Calculated properties

r2SCAN+SOC run on CaHfS3 (space group Pnma) finished: VB spin splitting = 0.00 meV, coefficient α of the SOC-induced valence-band spin splitting = 0.00 eV Å, conduction band spin-splitting energy = 0.00 meV, linear spin-splitting coefficient of the conduction band = 0.00 eV Å
r2SCAN+SOC run on FrH2Cl (space group Pmmn) finished: VB spin splitting = 0.00 meV, coefficient α of the SOC-induced valence-band spin splitting = 0.00 eV Å, conduction band spin-splitting energy = 0.00 meV, linear spin-splitting coefficient of the conduction band = 0.00 eV Å
r2SCAN+SOC run on Ag2Cd3Cl8 (space group C2/m) finished: VB spin splitting = 0.00 meV, coefficient α of the SOC-induced valence-band spin splitting = 0.00 eV Å, conduction band spin-splitting energy = 0.00 meV, linear spin-splitting coefficient of the conduction band = 0.00 eV Å
r2SCAN+SOC run on ordered Cs0.5Li0.5PbCl3 (space group P1) finished: VB spin splitting = 0.00 meV, coefficient α of the SOC-induced valence-band spin splitting = 0.10 eV Å, conduction band spin-splitting energy = 430 meV, linear spin-splitting coefficient of the conduction band = 1.8 eV Å
r2SCAN+SOC run on C10H11NO2S (space group P-1) finished: VB spin splitting = 0.00 meV, coefficient α of the SOC-induced valence-band spin splitting = 0.00 eV Å, conduction band spin-splitting energy = 0.00 meV, linear spin-splitting coefficient of the conduction band = 0.00 eV Å
r2SCAN+SOC run on Ta2NbO7F (space group Cmmm) finished: VB spin splitting = 0.00 meV, coefficient α of the SOC-induced valence-band spin splitting = 0.00 eV Å, conduction band spin-splitting energy = 0.00 meV, linear spin-splitting coefficient of the conduction band = 0.00 eV Å
r2SCAN+SOC run on C16H12CdN10S2 (space group P-1) finished: VB spin splitting = 0.00 meV, coefficient α of the SOC-induced valence-band spin splitting = 0.00 eV Å, conduction band spin-splitting energy = 0.00 meV, linear spin-splitting coefficient of the conduction band = 0.00 eV Å
r2SCAN+SOC run on C16H14Br2S2 (space group P1) finished: VB spin splitting = 1 meV, conduction band spin-splitting energy = 0.00 meV